crystal  space group  case  theory  remark  result
Cu2HfGe  Cmcm  -  r2SCAN  -  optical absorption per unit volume of a small spherical particle in water between 400 and 700 nm 12 μm²/μm³; optical absorption per unit volume of a small spherical particle in water between 700 and 1350 nm 4.0 μm²/μm³
Y3AsP2  P-3m1  -  r2SCAN  -  interband ε_2 at 3 eV 9.3; interband ε_2 at 5 eV 8.9
Ge3Ga3Sb3SeS2  P31m  uniaxial [11-20] strain of +2%  MACE-MPA-0+D3(BJ) (machine-learned potential)  -  strain energy 1.179 meV/atom; applied uniaxial stress (σ > 0 for tension) 0.722 GPa
KNa2Tl3Cl6  C2/m  -  r2SCAN+rVV10 shifted to the HSE06 gap  -  zero-frequency electronic refractive index 1.86; high-frequency dielectric constant ε_∞ 3.46; index of refraction n for 589 nm light 1.91; optical anisotropy Δn in the long-wavelength limit 0.034; refractive-index anisotropy at 589 nm 0.036; Abbe no. 24
MgY2Ir2  Immm  under 1.5 GPa  r2SCAN  -  lowest optical-branch frequency at the BZ center (negative for an imaginary mode) 95.53 cm⁻¹
WNb3C4  P-6m2  -  HSE12  -  calculated E_g 0.00 eV
InGa4P2As3  R3m  -  r2SCAN  without LO-TO splitting  ω_max(Γ) 374 cm⁻¹
CuNO3 (cuprous nitrate)  R-3c  -  HSE06  -  density ρ 3.861 g/cm³; average nearest-neighbor distance ⟨d_NN⟩ 1.449 Å; lattice parameter along the a axis 4.816 Å; c-axis lattice parameter 16.12 Å; mean distance d_avg of the 6 nearest atoms from the Cu site 2.256 Å
omega-zirconium  P6/mmm  -  HSEsol  -  DOS within ~0.2 eV of E_F 0.675 states/eV per atom; average band velocity magnitude at E_F 3.689 10⁵ m/s
Rh2ZnGa2  P4/mbm  -  r2SCAN  -  Ga-site V_zz -5.77 ×10²¹ V/m²; EFG asymmetry parameter η at the Ga site 0.46; size of the Ga NMR quadrupolar coupling C_Q 23.8 MHz; highest Ga NQR frequency 12.3 MHz
Pd4AgS  C2/c  -  r2SCAN  -  calculated E_g 0.00 eV
Sn3Se4(01-111) slab  R-3m  outermost layer Se, subsurface Sn  r2SCAN+rVV10  -  isotropic part of the surface stress tensor (positive for tension) 0.5 N/m